First-principles data

At the r2SCAN+U level, Na<sub>2</sub>Mn(AsO<sub>4</sub>)(CO<sub>3</sub>) [P2<sub>1</sub>/m] shows a magnetisation of 0.29 T. According to r2SCAN+U, In<sub>2</sub>CrF<sub>8</sub> [C2/m] has a magnetisation of 0.32 T. At the DFT (r2SCAN) level, Na2Li2RhO4 [C2/m] shows a magnetisation of 0.12 T. According to r2SCAN+rVV10, RbKPaBr<sub>6</sub> [P-31c] has a magnetisation of 0.032 T.